Simulation summary

We ran r²SCAN on Cu1 Pt1 S2 (space group Pmna, No. 53) and found that its density of electronic states at ε_F is 0.30 per eV per atom.

We ran r²SCAN on Co5 Sn7 (space group I4mm, No. 107) and found that its density of electronic states at ε_F is 0.41 per eV per atom.

We ran r²SCAN on Cu1 La2 Pt1 (space group Pmc21, No. 26) and found that its density of electronic states at ε_F is 0.87 per eV per atom.

We ran r²SCAN on Au1 Cr1 Pd4 (space group C2/m, No. 12) and found that its density of electronic states at ε_F is 0.95 per eV per atom.

When Cu1 Pt4 Y1 (space group F-43m, No. 216) is calculated with r²SCAN, the density of electronic states at ε_F is 0.68 per eV per atom.

We ran r²SCAN on Ga2 In2 Zn1 (space group P4/mbm, No. 127) and found that its density of electronic states at ε_F is 0.40 per eV per atom.

We ran r²SCAN on Co1 Ni14 Rh1 (space group Amm2, No. 38) and found that its density of electronic states at ε_F is 1.12 per eV per atom.

We ran r²SCAN on B1 Ca1 Pd3 Pt1 (space group P6/mmm, No. 191) and found that its density of electronic states at ε_F is 0.30 per eV per atom.

We ran r²SCAN on Ca1 Cu2 Si2 Sr1 (space group P-3m1, No. 164) and found that its density of electronic states at ε_F is 0.70 per eV per atom.

When B2 Ru5 Ti1 Zr2 (space group P4/mbm, No. 127) is calculated with r²SCAN, the density of electronic states at ε_F is 0.53 per eV per atom.

We ran r²SCAN on Si3 Ti1 V4 (space group I4/mcm, No. 140) and found that its density of electronic states at ε_F is 0.69 per eV per atom.

We ran r²SCAN on La3 Mg4 Rh4 (space group Immm, No. 71) and found that its density of electronic states at ε_F is 0.42 per eV per atom.

When ScTiGe (space group I4/mmm) is calculated with r²SCAN, the density of electronic states at ε_F is 0.52 per eV per atom.

When C1 Co1 Si2 W1 Y2 (space group Cm, No. 8) is calculated with r²SCAN, the density of electronic states at ε_F is 0.59 per eV per atom.

We ran r²SCAN on Co1 Cr1 Ir2 (space group Cmcm, No. 63) and found that its density of electronic states at ε_F is 0.63 per eV per atom.

We ran r²SCAN on Pt1 Ru1 Sc2 (space group Fm-3m, No. 225) and found that its density of electronic states at ε_F is 0.23 per eV per atom.

When Cu1 Rh2 Zn8 (space group Immm, No. 71) is calculated with r²SCAN, the density of electronic states at ε_F is 0.31 per eV per atom.

We ran r²SCAN on PtV3O9 (space group C2/c) and found that its density of electronic states at ε_F is 0.16 per eV per atom.

When Ge2 La2 Pd5 (space group P4/mmm, No. 123) is calculated with r²SCAN, the density of electronic states at ε_F is 0.46 per eV per atom.

We ran r²SCAN on Pb1 Ru4 Sc5 (space group P4/mmm, No. 123) and found that its density of electronic states at ε_F is 0.41 per eV per atom.

We ran r²SCAN on Cr1 P1 Ta1 (space group P4/nmm, No. 129) and found that its density of electronic states at ε_F is 0.39 per eV per atom.

We ran r²SCAN on Au5 Ga1 Mg1 (space group P4/mmm, No. 123) and found that its density of electronic states at ε_F is 0.32 per eV per atom.

When Ba12 Bi5 Pt2 (space group C2/m, No. 12) is calculated with r2SCAN+rVV10, the density of electronic states at ε_F is 0.15 per eV per atom.

We ran r²SCAN on Au8 In2 Sb1 (space group C2/m, No. 12) and found that its density of electronic states at ε_F is 0.28 per eV per atom.